Simulation summary

Q: What does r2SCAN meta-GGA give for ruthenium iridium oxide (RuIrO4) (No. 65)?
A: The relative change in cell parameter a (%) for a relative volume change of 1% is 0.40, the Δb/b (%) per 1% ΔV/V is 0.42 and the percentage change in lattice constant c for a volume change of 1% is 0.18.

Task: estimate the r2SCAN+rVV10 result for V2O5 (Pnma).
Answer: relative change in cell parameter a (%) for a relative volume change of 1% 0.26, Δb/b (%) per 1% ΔV/V 0.05 and percentage change in lattice constant c for a volume change of 1% 0.69

Q: What does r2SCAN+rVV10 give for barium bismuth oxide (Ba10Bi4O3) (No. 139)?
A: The relative change in cell parameter a (%) for a relative volume change of 1% is 0.30 and the percentage change in lattice constant c for a volume change of 1% is 0.40.

Task: estimate the r2SCAN meta-GGA result for strontium ruthenium oxide (SrRu2O6) (No. 162).
Answer: relative change in cell parameter a (%) for a relative volume change of 1% 0.13 and percentage change in lattice constant c for a volume change of 1% 0.74

Task: estimate the r2SCAN meta-GGA result for hafnium cobalt phosphide (Hf4CoP) (No. 124).
Answer: relative change in cell parameter a (%) for a relative volume change of 1% 0.29 and percentage change in lattice constant c for a volume change of 1% 0.41

Task: estimate the r2SCAN meta-GGA result for Ca2GeSiN4 (I-4).
Answer: relative change in cell parameter a (%) for a relative volume change of 1% 0.09 and percentage change in lattice constant c for a volume change of 1% 0.81

Task: estimate the r2SCAN+rVV10 result for Bi2O5Te (No. 39).
Answer: relative change in cell parameter a (%) for a relative volume change of 1% 0.42, Δb/b (%) per 1% ΔV/V 0.32 and percentage change in lattice constant c for a volume change of 1% 0.26

Task: estimate the r2SCAN meta-GGA result for alpha-quartz GeO2 (No. 152).
Answer: relative change in cell parameter a (%) for a relative volume change of 1% 0.41 and percentage change in lattice constant c for a volume change of 1% 0.17

Q: What does r2SCAN meta-GGA give for Zn2SiO4 (I-42d)?
A: The relative change in cell parameter a (%) for a relative volume change of 1% is 0.34 and the percentage change in lattice constant c for a volume change of 1% is 0.31.

Q: What does r2SCAN meta-GGA give for HfB2O5 (P21/c)?
A: The relative change in cell parameter a (%) for a relative volume change of 1% is 0.39, the Δb/b (%) per 1% ΔV/V is 0.27 and the percentage change in lattice constant c for a volume change of 1% is 0.33.

Q: What does r2SCAN meta-GGA give for GeS2 (No. 122)?
A: The relative change in cell parameter a (%) for a relative volume change of 1% is 0.57 and the percentage change in lattice constant c for a volume change of 1% is -0.13.

Task: estimate the r2SCAN meta-GGA result for Nb2Se3 (P21/m).
Answer: relative change in cell parameter a (%) for a relative volume change of 1% 0.47, Δb/b (%) per 1% ΔV/V 0.27 and percentage change in lattice constant c for a volume change of 1% 0.34